Simulation summary

[GGA-PBEsol] NbTa2(10-10) slab (P-3m1), 4.0 Å slab: freestanding-film absorptance A(589 nm) = 15.35 %, freestanding-film absorptance A(193 nm) = 6.046 %